formula & symmetry & system & theory & result \\
\hline
Cu$_{3}$BiSe$_{4}$ & I$\bar{4}$2m & Zr$_{\mathrm{Bi}}$, 1 in 4 & r²SCAN & density of states within about 0.4 eV of the Fermi level 0.571 states/eV per atom \\
LuRu3O9 & P21/m & 99Ru Mössbauer spectrum & r²SCAN & mean isomer shift against Ru metal 0.03 mm/s \\
Sr$_{2}$MgIn$_{3}$Sn$_{4}$ & P$\bar{4}$m2 & - & r²SCAN & shear modulus 5.6 GPa; Young's modulus 16.2 GPa; Poisson ratio 0.44; density 5.59 g/cm³; hydrostatic bulk modulus 41.5 GPa; universal anisotropy index 1.7 \\
CrCo$_{5}$Ga$_{4}$ & P4/mmm & - & r²SCAN & reflectance (450 nm) 48 %; reflectance (550 nm) 48 %; reflectance (633 nm) 47 %; reflectance (650 nm) 48 % \\